Q: What does r2SCAN shifted to the HSE06 gap give for Lu3IrO7 (P21/m)?
A: The calculated E_onset − E_g is 0.03 eV, the absorption threshold for vertical transitions at α = 10 μm⁻¹ is 1.93 eV, the linear absorption coefficient (direct transitions, 589 nm) is 11 per μm and the ideal solar cell efficiency for a 0.5 μm thick absorber with direct absorption only is 25.8 %.

Task: estimate the r2SCAN+rVV10 result for Si₃Ge(110) [diamond structure (100)] covered by MoSe₂(0001).
Answer: ideal work of separation (W_sep) 0.27 J m⁻², minimum atom–atom distance between film and substrate 2.54 Å and interface dipole Δ -0.09 eV

Task: estimate the r2SCAN result for γ-TiCu (P4/nmm).
Answer: ω_p 4.3 eV, Fermi velocity v_F (rms) 0.41 ×10⁶ m/s, logarithmic moment ω_ln of the Eliashberg function 20 meV, α²F(ω)/ω-weighted RMS phonon energy 24 meV, λ⟨ω²⟩ 180 meV² and phonon energy at 50% of the integrated e-ph coupling strength λ 22 meV

Task: estimate the r2SCAN result for Ta₅Ni₂₁Pt₅Te₁₀ (I4).
Answer: bulk modulus K 69 GPa

Task: estimate the r2SCAN result for D019 TiCo₃.
Answer: minimum Co–Co interatomic distance 2.44 Å and first-neighbor distance r(Ti–Co) 2.52 Å

Task: estimate the r2SCAN result for BaAuInSn₂ (I4mm).
Answer: 5d-projected local density of states at the Fermi level per eV per barium atom 0.26, 5d-projected local density of states at the Fermi level per eV per gold atom 0.094, 5s-projected local density of states at the Fermi level per eV per indium atom 0.035, 5p-projected local density of states at the Fermi level per eV per indium atom 0.29, 5s-projected local density of states at the Fermi level per eV per tin atom 0.070 and 5p-projected local density of states at the Fermi level per eV per tin atom 0.40

Q: What does r2SCAN give for K₂CrRh₂S₆ (C2/m)?
A: The average volume per atom is 21.6 Å³/atom.

Task: estimate the PBEsol result for Ti₂VSi₃ (Amm2) (-0.5% (010) biaxial strain).
Answer: near-Fermi-level density of states (DOS, window half-width ≈ 0.2 eV) 0.662 states/eV per atom, strain energy E_s 0.494 meV atom⁻¹ and ⟨σ_∥⟩ (tension positive) -1.119 GPa